We ran PBEsol on orthorhombic Cu4AsTe3 in Cmm2 and found that its mass per unit volume is 7.20 g/cm3 and its N(EF) is 0.36 per eV per atom. We ran PBE on rhombohedral Cs6CdP2Te in R-3m and found that its mass per unit volume is 3.59 g/cm3, its energy relative to competing phases is 1 meV/atom and its cohesive energy per atom is 2.00 eV per atom. We ran r²SCAN on Yb4Ge2O in I4/mmm and found that its mass per unit volume is 9.06 g/cm3, its energy relative to competing phases is -1 meV/atom, its cohesive energy per atom is 4.16 eV per atom and its N(EF) is 2.30 per eV per atom. When orthorhombic LaY2GaO6 in Cmc2_1 is calculated with r²SCAN, the mass per unit volume is 5.69 g/cm3, the energy relative to competing phases is 24 meV/atom and the cohesive energy per atom is 6.61 eV per atom. When LaMoO4Br in Pc is calculated with r²SCAN, the mass per unit volume is 5.37 g/cm3, the energy relative to competing phases is -36 meV/atom and the cohesive energy per atom is 5.87 eV per atom. We ran r²SCAN on Cs2CoSiO4 in I-4 and found that its mass per unit volume is 5.05 g/cm3, its energy relative to competing phases is 29 meV/atom and its cohesive energy per atom is 4.90 eV per atom. In the lab, Li2ZnSb (F-43m) shows a density of 4.93 g/cm³ (CuHg2Ti type, Zn/Li disordered on two sites, X-ray diffraction). We ran r²SCAN on cubic Li2ZnSb in F-43m and found that its mass per unit volume is 4.45 g/cm3, its energy relative to competing phases is 297 meV/atom, its cohesive energy per atom is 2.04 eV per atom and its N(EF) is 0.70 per eV per atom. When vacancy-ordered double perovskite Rb2PdCl6 in Fm-3m is calculated with r2SCAN+rVV10, the mass per unit volume is 3.47 g/cm3, the energy relative to competing phases is -80 meV/atom and the cohesive energy per atom is 3.05 eV per atom. We ran r²SCAN on monoclinic Na2OsTaO6 in P2_1/c and found that its mass per unit volume is 7.49 g/cm3, its energy relative to competing phases is 2 meV/atom and its cohesive energy per atom is 5.69 eV per atom. When SrAuGe3 in I4mm is calculated with r²SCAN, the mass per unit volume is 7.69 g/cm3, the cohesive energy per atom is 3.78 eV per atom and the N(EF) is 0.25 per eV per atom. When orthorhombic SrCo3O5 in Cmcm is calculated with r²SCAN, the mass per unit volume is 6.25 g/cm3, the energy relative to competing phases is 148 meV/atom and the cohesive energy per atom is 4.94 eV per atom. We ran r²SCAN on orthorhombic LaPdCu in Pnma and found that its mass per unit volume is 8.17 g/cm3, its cohesive energy per atom is 4.54 eV per atom and its N(EF) is 0.575 per eV per atom. We ran r²SCAN on orthorhombic Li2Pt3Al6 in Immm and found that its mass per unit volume is 7.80 g/cm3, its energy relative to competing phases is -12 meV/atom, its cohesive energy per atom is 4.73 eV per atom and its N(EF) is 0.28 per eV per atom. When Sr(ClO4)2 (phase not stated) is measured, the density is 3 g/cm³ (298 K). When Sr(ClO4)2 in C2/c is calculated with r2SCAN+rVV10, the mass per unit volume is 3.50 g/cm3 and the cohesive energy per atom is 3.27 eV per atom. We ran r2SCAN+rVV10 on orthorhombic K2GeAs2 in Ibam and found that its mass per unit volume is 3.31 g/cm3, its energy relative to competing phases is -25 meV/atom and its cohesive energy per atom is 2.92 eV per atom. When hexagonal KLi2Ag3S3 in P6_322 is calculated with r2SCAN+rVV10, the mass per unit volume is 4.20 g/cm3 and the cohesive energy per atom is 3.30 eV per atom. When tetragonal Mn4GeAs in P4mm is calculated with r²SCAN, the mass per unit volume is 6.51 g/cm3, the energy relative to competing phases is 1 meV/atom, the cohesive energy per atom is 3.55 eV per atom and the N(EF) is 0.40 per eV per atom. Experiment gives HfC (fcc, Fm-3m) a density of 12.76 g/cm³. We ran PBEsol on zinc-blende HfC in F-43m and found that its mass per unit volume is 10.02 g/cm3, its average nearest-neighbor distance ⟨dNN⟩ is 2.173 Å, its a-axis lattice constant is 5.017 Å and its mean distance between the hafnium site and the 4 closest atoms is 2.173 Å. We ran r2SCAN+U on monoclinic Ca3Fe9O16 in Cm and found that its mass per unit volume is 4.38 g/cm3 and its energy relative to competing phases is 74 meV/atom. When Tl4HgSeS2 in Cc is calculated with r2SCAN+rVV10, the mass per unit volume is 8.81 g/cm3, the energy relative to competing phases is 46 meV/atom and the cohesive energy per atom is 2.71 eV per atom. When monoclinic CrVO3 in C2/c is calculated with PBE, the mass per unit volume is 4.53 g/cm3, the energy relative to competing phases is 118 meV/atom, the cohesive energy per atom is 5.78 eV per atom and the N(EF) is 0.11 per eV per atom. We ran r2SCAN+rVV10 on hexagonal Sr3La2I6Br6 in P6/m and found that its mass per unit volume is 2.86 g/cm3 and its cohesive energy per atom is 3.87 eV per atom. When monoclinic CuUO4 in P2_1/c is calculated with r2SCAN+U, the mass per unit volume is 7.70 g/cm3 and the energy relative to competing phases is 9 meV/atom. When trigonal CaPaNi2P2 in P-3m1 is calculated with r²SCAN, the mass per unit volume is 7.23 g/cm3, the cohesive energy per atom is 5.25 eV per atom and the N(EF) is 0.559 per eV per atom.